compound	space group	functional	result
LiSrCuF6	P312	LDA	unit cell volume (9 atoms) 110.6 Å³
tetragonal PtO	-	PET-OMAD-S (machine-learned potential)	unit-cell volume (4 atoms) 50.65 Å³; volume per atom 12.66 Å³
SnHfO<sub>4</sub>	R-3m	MACE-MPA-0 (machine-learned potential)	unit cell volume (hexagonal axes, Z = 3) 198.8 Å³
TaScSbP	P-6m2	PBEsol	volume of the conventional unit cell 153.9 Å³; number of atoms in the cell 8
Ni<sub>2</sub>RaP<sub>4</sub>	Immm	r2SCAN	cell volume (Z = 2) 251.9 Å³; volume per atom 17.99 Å³
WSSe	R3m	PBE+D3(BJ)	volume of the unit cell (hexagonal axes, 9 atoms) 167.1 Å³
CrAgSe<sub>2</sub>	R-3m	r2SCAN	cell volume (hexagonal axes, 12 atoms) 273.7 Å³; volume per atom 22.81 Å³
InSc<sub>3</sub>O	Pm-3m	r2SCAN	volume of the unit cell (5 atoms) 87.16 Å³; volume per atom 17.43 Å³
GaInPAs	R3m	r2SCAN	cell volume V (hexagonal axes) 291.1 Å³; number of formula units Z 3
ZrAuKS<sub>3</sub>	Cmcm	PBE	unit-cell volume (Z = 4) 567.4 Å³
Pb3CdSn2S6	C2/m	PBEsol	cell volume 581.3 Å³; number of atoms in the cell 24
SnSrBa	F-43m	r2SCAN	unit-cell volume 558.4 Å³; number of formula units Z 4; volume per atom 46.53 Å³
Na3Bi(BO3)2	P21/c	r2SCAN	unit cell volume (Z = 4) 578.9 Å³
Cs3Cl2Br	P-6m2	PBE	conventional cell volume 276.6 Å³; number of atoms in the cell 6
B1 LiH	-	HSE06	volume of the conventional unit cell 63.44 Å³; number of formula units Z 4; volume per atom 7.930 Å³
Cs<sub>2</sub>GeF<sub>6</sub>	Fm-3m	PET-MAD-S 1.6+D3(BJ) (machine-learned potential)	volume of the conventional unit cell (Z = 4) 707.7 Å³; volume per atom 19.66 Å³
VTiScO<sub>4</sub>	P4<sub>1</sub>	r2SCAN+U	unit cell volume (Z = 4) 326.2 Å³
Y<sub>3</sub>Ca<sub>3</sub>P<sub>3</sub>TeS<sub>2</sub>	Cm	HSE06	unit cell volume 591.3 Å³; number of formula units Z 2; volume per atom 24.64 Å³
NbW<sub>3</sub>GeSi<sub>7</sub>	Imm2	PBEsol	cell volume V 332.1 Å³; number of atoms in the cell 24; volume per atom 13.84 Å³
Ga	Cmcm	r2SCAN	conventional cell volume (4 atoms) 72.40 Å³
Hf2IrAl5	C2/m	PET-OMat-S (machine-learned potential)	unit cell volume 275.8 Å³; number of atoms in the cell 16
hexagonal La<sub>2</sub>O<sub>2</sub>S	-	PBEsol	volume of the conventional unit cell (Z = 1) 95.96 Å³
D019 MoCo<sub>3</sub>	P6<sub>3</sub>/mmc	PBEsol	conventional cell volume 88.46 Å³; number of formula units Z 2; volume per atom 11.06 Å³
Be8HfTa3	Fmmm	PET-MAD-S 1.6 (machine-learned potential)	conventional cell volume 556.3 Å³; number of formula units Z 4; volume per atom 11.59 Å³